DFT results

Within GFN1-xTB (tight binding), cubic AlTi3N4 in Pm-3m, No. 221 is found to have a unit cell volume (8 atoms) of 65.91 Å³ and a volume per atom of 8.239 Å³.
trigonal ZrTaHf in P3m1, No. 156 was studied in vdW-DF3-opt1, where its unit cell volume (Z = 1) equals 60.58 Å³.
InPd2Sb in P-6m2 was studied in PET-MAD-S 1.6 (machine-learned potential), where its unit cell volume (Z = 1) equals 81.02 Å³ and its volume per atom equals 20.25 Å³.
cubic In2Ni in Fm-3m, No. 225 was studied in r²SCAN-L, where its unit cell volume (Z = 4) equals 239.2 Å³.
Within r²SCAN+rVV10, orthorhombic Ru2NiCsAs3 in Immm, No. 71 is found to have a unit cell volume (28 atoms) of 682.1 Å³.
Within BEEF-vdW, Au2Cu in I4/mmm is found to have a unit cell volume of 99.37 Å³ and a number of formula units Z of 2.
Within r2SCAN, orthorhombic VTi3Si8 in Amm2, No. 38 is found to have a unit cell volume (Z = 2) of 332.1 Å³.
orthorhombic ZnErCsTe3 in Cmcm, No. 63 was studied in PBE, where its unit cell volume (24 atoms) equals 892.8 Å³.
monoclinic V2O14S3 in C2, No. 5 was studied in r²SCAN+U+rVV10, where its unit cell volume (38 atoms) equals 495.9 Å³.
Within PBEsol, Mg14CuMnO16 in P4/mmm is found to have a unit cell volume of 300.7 Å³ and a number of atoms in the cell of 32.
Within MACE-MPA-0+D3(BJ) (machine-learned potential), La2ScAlO6 in R-3 is found to have a unit cell volume (hexagonal axes, Z = 3) of 359.9 Å³.
tetragonal V3HfN4 in I4/mmm, No. 139 was studied in HSE06, where its unit cell volume equals 149.6 Å³ and its number of formula units Z equals 2.